According to r2SCAN, tetragonal C5Ca3Hf5O3 in P4/mmm, #123 has a unit cell volume (Z = 2) of 414.1 Å³.
At the EAM (force field) level, Co4Ni5Cu in Cm shows a unit cell volume (Z = 2) of 222.4 Å³.